Within HSE06 + SOC, electron carriers in K2Pt in Fm-3m is found to have a thermoelectric power (TEP) at 300 K with doping of 1e+18 per cubic centimetre of -519 uV/K, a thermoelectric power (TEP) at 300 K with doping of 1e+19 per cubic centimetre of -323 uV/K, a thermoelectric power (TEP) at 300 K with doping of 1e+20 per cubic centimetre of -143 uV/K and a thermoelectric power (TEP) at 300 K with doping of 1e+21 per cubic centimetre of -41 uV/K. Within HSE06 + SOC, electron carriers in Ba3Y2O6 in I4/mmm is found to have a thermoelectric power (TEP) at 300 K with doping of 1e+18 per cubic centimetre of -555 uV/K, a thermoelectric power (TEP) at 300 K with doping of 1e+19 per cubic centimetre of -357 uV/K, a thermoelectric power (TEP) at 300 K with doping of 1e+20 per cubic centimetre of -160 uV/K and a thermoelectric power (TEP) at 300 K with doping of 1e+21 per cubic centimetre of -24 uV/K. Within r2SCAN + SOC, valence-band holes in Ag3O in P-31m (remark: The undoped crystal's own electrons and holes change the coefficient by 10 μV/K or more up to 10²¹ per cm³ at 300 K, up to 10²¹ at 600 K and up to 10²¹ at 900 K, and the second set's often at heavier doping and lower temperature too. Those values, of which some even have their sign reversed, hang on the overlap, and on giving electrons and holes the same relaxation time. r2SCAN can close a real gap. HSE06 gives these bands no gap) is found to have a thermoelectric power (TEP) at 300 K with doping of 1e+18 per cubic centimetre of -7 uV/K, a thermoelectric power (TEP) at 300 K with doping of 1e+19 per cubic centimetre of -7 uV/K, a thermoelectric power (TEP) at 300 K with doping of 1e+20 per cubic centimetre of -6 uV/K and a thermoelectric power (TEP) at 300 K with doping of 1e+21 per cubic centimetre of 2 uV/K. Within r2SCAN + SOC, valence-band holes in Pb5Zr2Ti3O15 in Pmm2 is found to have a thermoelectric power (TEP) at 300 K with doping of 1e+18 per cubic centimetre of 489 uV/K, a thermoelectric power (TEP) at 300 K with doping of 1e+19 per cubic centimetre of 295 uV/K, a thermoelectric power (TEP) at 300 K with doping of 1e+20 per cubic centimetre of 122 uV/K and a thermoelectric power (TEP) at 300 K with doping of 1e+21 per cubic centimetre of 37 uV/K. Within HSE06 + SOC, valence-band holes in kukharenkoite-(La) (Ba2La(CO3)3F) is found to have a thermoelectric power (TEP) at 300 K with doping of 1e+18 per cubic centimetre of 606 uV/K, a thermoelectric power (TEP) at 300 K with doping of 1e+19 per cubic centimetre of 408 uV/K, a thermoelectric power (TEP) at 300 K with doping of 1e+20 per cubic centimetre of 210 uV/K and a thermoelectric power (TEP) at 300 K with doping of 1e+21 per cubic centimetre of 42 uV/K. Within HSE06 + SOC, valence-band holes in ThGeS in I4/mmm is found to have a thermoelectric power (TEP) at 300 K with doping of 1e+18 per cubic centimetre of 34 uV/K, a thermoelectric power (TEP) at 300 K with doping of 1e+19 per cubic centimetre of 34 uV/K and a thermoelectric power (TEP) at 300 K with doping of 1e+20 per cubic centimetre of 30 uV/K. Within r2SCAN + SOC, valence-band holes in InAlO3 in Pnma is found to have a thermoelectric power (TEP) at 300 K with doping of 1e+18 per cubic centimetre of 726 uV/K, a thermoelectric power (TEP) at 300 K with doping of 1e+19 per cubic centimetre of 528 uV/K, a thermoelectric power (TEP) at 300 K with doping of 1e+20 per cubic centimetre of 335 uV/K and a thermoelectric power (TEP) at 300 K with doping of 1e+21 per cubic centimetre of 168 uV/K. Valence-band holes in α-BeCl2 in Ibam was studied in r2SCAN + SOC, where its thermoelectric power (TEP) at 300 K with doping of 1e+18 per cubic centimetre equals 711 uV/K, its thermoelectric power (TEP) at 300 K with doping of 1e+19 per cubic centimetre equals 512 uV/K, its thermoelectric power (TEP) at 300 K with doping of 1e+20 per cubic centimetre equals 315 uV/K and its thermoelectric power (TEP) at 300 K with doping of 1e+21 per cubic centimetre equals 126 uV/K. Valence-band holes in RbInW2O8 in P-3m1 was studied in r2SCAN + SOC, where its thermoelectric power (TEP) at 300 K with doping of 1e+18 per cubic centimetre equals 766 uV/K, its thermoelectric power (TEP) at 300 K with doping of 1e+19 per cubic centimetre equals 568 uV/K, its thermoelectric power (TEP) at 300 K with doping of 1e+20 per cubic centimetre equals 370 uV/K and its thermoelectric power (TEP) at 300 K with doping of 1e+21 per cubic centimetre equals 174 uV/K. Electrons in beta-MoGe2 in I4/mmm was studied in r2SCAN + SOC (remark: The undoped crystal's own electrons and holes change the coefficient by 10 μV/K or more up to 10²¹ per cm³ at 300 K, up to 10²¹ at 600 K and up to 10²¹ at 900 K, and the second set's often at heavier doping and lower temperature too. Those values hang on the overlap, and on giving electrons and holes the same relaxation time. HSE06 gives these bands no gap), where its thermoelectric power (TEP) at 300 K with doping of 1e+18 per cubic centimetre equals -13 uV/K, its thermoelectric power (TEP) at 300 K with doping of 1e+19 per cubic centimetre equals -14 uV/K, its thermoelectric power (TEP) at 300 K with doping of 1e+20 per cubic centimetre equals -16 uV/K and its thermoelectric power (TEP) at 300 K with doping of 1e+21 per cubic centimetre equals -33 uV/K. Valence-band holes in CaLaON in P4/mmm was studied in r2SCAN + SOC (remark: The undoped crystal's own electrons and holes change the coefficient by 10 μV/K or more up to 10¹⁹ per cm³ at 600 K and up to 10²⁰ at 900 K, and the second set's often at heavier doping and lower temperature too. Those values, of which some even have their sign reversed, hang on the gap, and on giving electrons and holes the same relaxation time. r2SCAN usually makes a gap too narrow. HSE06 gives these bands a gap of 0.90 eV), where its thermoelectric power (TEP) at 300 K with doping of 1e+18 per cubic centimetre equals 450 uV/K, its thermoelectric power (TEP) at 300 K with doping of 1e+19 per cubic centimetre equals 263 uV/K, its thermoelectric power (TEP) at 300 K with doping of 1e+20 per cubic centimetre equals 116 uV/K and its thermoelectric power (TEP) at 300 K with doping of 1e+21 per cubic centimetre equals 46 uV/K. Valence-band holes in BaMoO4 in P21/m was studied in r2SCAN + SOC, where its thermoelectric power (TEP) at 300 K with doping of 1e+18 per cubic centimetre equals 745 uV/K, its thermoelectric power (TEP) at 300 K with doping of 1e+19 per cubic centimetre equals 547 uV/K, its thermoelectric power (TEP) at 300 K with doping of 1e+20 per cubic centimetre equals 350 uV/K and its thermoelectric power (TEP) at 300 K with doping of 1e+21 per cubic centimetre equals 163 uV/K. Within r2SCAN + SOC, valence-band holes in B3 BeSe is found to have a thermoelectric power (TEP) at 300 K with doping of 1e+18 per cubic centimetre of 490 uV/K, a thermoelectric power (TEP) at 300 K with doping of 1e+19 per cubic centimetre of 295 uV/K, a thermoelectric power (TEP) at 300 K with doping of 1e+20 per cubic centimetre of 126 uV/K and a thermoelectric power (TEP) at 300 K with doping of 1e+21 per cubic centimetre of 43 uV/K. Within HSE06 + SOC, electron carriers in BaAg2SiTe2Se2 in C2 is found to have a thermoelectric power (TEP) at 300 K with doping of 1e+18 per cubic centimetre of -380 uV/K, a thermoelectric power (TEP) at 300 K with doping of 1e+19 per cubic centimetre of -191 uV/K and a thermoelectric power (TEP) at 300 K with doping of 1e+20 per cubic centimetre of -58 uV/K. Electron carriers in Ga2AlTe3 in C2/m was studied in r2SCAN + SOC, where its thermoelectric power (TEP) at 300 K with doping of 1e+18 per cubic centimetre equals -536 uV/K, its thermoelectric power (TEP) at 300 K with doping of 1e+19 per cubic centimetre equals -339 uV/K, its thermoelectric power (TEP) at 300 K with doping of 1e+20 per cubic centimetre equals -160 uV/K and its thermoelectric power (TEP) at 300 K with doping of 1e+21 per cubic centimetre equals -49 uV/K. Electron carriers in chalcopyrite-type CuPN2 was studied in HSE06 + SOC, where its thermoelectric power (TEP) at 300 K with doping of 1e+18 per cubic centimetre equals -374 uV/K, its thermoelectric power (TEP) at 300 K with doping of 1e+19 per cubic centimetre equals -186 uV/K and its thermoelectric power (TEP) at 300 K with doping of 1e+20 per cubic centimetre equals -55 uV/K.